orthorhombic Ca2 Ge1 O4 in Pnma was studied in r²SCAN, where its unit cell volume equals 404.3 Å³, its number of formula units Z equals 4 and its volume per atom equals 14.44 Å³.
trigonal Co1 Fe5 Hf1 Sc1 Zr1 in P-3m1 was studied in r²SCAN, where its unit cell volume (18 atoms) equals 261.7 Å³.
tetragonal As1 Fe1 O4 in I41md was studied in r²SCAN+U, where its cell volume V equals 236.6 Å³ and its number of formula units Z equals 4.
Within r²SCAN, monoclinic ErO(OH) is found to have a cell volume of 84.72 Å³, a number of formula units Z of 2 and a volume per atom of 10.59 Å³.
Within r²SCAN, orthorhombic B2 C1 Gd1 in Pbam is found to have a unit cell volume (16 atoms) of 176.6 Å³.
tetragonal In1 Pb1 Pd6 in P4/mmm was studied in LDA, where its volume of the unit cell equals 125.4 Å³ and its number of atoms in the cell equals 8.
Within PET-OMAD-S (machine-learned potential), orthorhombic Ge1 O2 in Pna21 is found to have a unit cell volume (Z = 4) of 187.0 Å³.
Within HSE06, stannite Ag2ZnSnTe4 is found to have a volume of the unit cell (Z = 2) of 519.0 Å³ and a volume per atom of 32.43 Å³.
Within r²SCAN, rhombohedral Ga1 O3 Sc1 in R-3c is found to have a cell volume (hexagonal axes) of 310.5 Å³ and a number of formula units Z of 6.
rhombohedral O2 Rb1 Tl1 in R3m was studied in PET-OMAD-S (machine-learned potential), where its volume of the conventional unit cell (hexagonal axes) equals 200.9 Å³ and its number of formula units Z equals 3.
monoclinic Hf1 O5 W1 in Pm was studied in PBEsol, where its unit-cell volume (Z = 1) equals 95.26 Å³.
Within PET-OMat-S (machine-learned potential), Nd2FeCoO6 in P4/mmm is found to have a volume of the unit cell (10 atoms) of 114.1 Å³ and a volume per atom of 11.41 Å³.
Within CHGNet 0.3.0 (machine-learned potential), rhombohedral Pb1 S2 Sn1 in R-3m is found to have a volume of the unit cell (hexagonal axes) of 313.2 Å³, a number of atoms in the cell of 12 and a volume per atom of 26.10 Å³.
monoclinic Ge1 Ni1 Pt1 Si1 in P21 was studied in PBE, where its cell volume equals 115.4 Å³, its number of formula units Z equals 2 and its volume per atom equals 14.42 Å³.
Within r²SCAN, MoSi2-type Ti2Pd in I4/mmm is found to have a volume of the unit cell of 95.58 Å³ and a number of atoms in the cell of 6.
Within r²SCAN, Li3Pm2ErSe6 in C2/m is found to have a volume of the conventional unit cell (24 atoms) of 574.8 Å³ and a volume per atom of 23.95 Å³.